{"formula": "CsBiCdCl6", "sg": "P312", "xc": "r2SCAN shifted to the HSE06 gap+SOC", "static refractive index n(0)": 1.81, "optical dielectric constant": 3.26, "refractive index n (λ = 589 nm)": 1.87, "birefringence Δn at long wavelengths": 0.020, "optical birefringence at 589 nm": 0.026, "constringence": 17}
{"formula": "SbSe2", "sg": "#8", "xc": "r2SCAN+rVV10 shifted to the HSE06 gap", "static refractive index n(0)": 3.79, "optical dielectric constant": 14.4, "refractive index n (λ = 589 nm)": 4.65, "birefringence Δn at long wavelengths": 0.509, "optical birefringence at 589 nm": 0.861, "direct absorption onset at α = 1 μm⁻¹ [eV]": 1.30}